r2SCAN+U run on K4CdNp3O12 (Im-3m, cubic) finished: hull distance = 0.0 meV per atom, volumetric mass density = 6.33 g/cm³